With r2SCAN meta-GGA, we obtain for CuRh₃Ca₂Sb₄ in P-4m2, No. 115 an energy above the hull (EAH) of 89 meV/atom, a cohesive energy of 4.10 eV/atom, a DOS(E_F) of 0.48 per eV per atom, an unrenormalized Sommerfeld coefficient γ_0 of 11.4 mJ/(mol K²), a crystal density of 7.29 g/cc and a spin-orbit-corrected formation energy per atom of -0.638 eV/atom. Calculations on Co₅NiTe₈ in F-43m, No. 216 with r2SCAN meta-GGA yield an energy above the hull (EAH) of 34 meV/atom, a cohesive energy of 3.44 eV/atom, a DOS(E_F) of 0.38 per eV per atom, an unrenormalized Sommerfeld coefficient γ_0 of 12.5 mJ/(mol K²), a crystal density of 7.66 g/cc and a spin-orbit-corrected formation energy per atom of -0.120 eV/atom.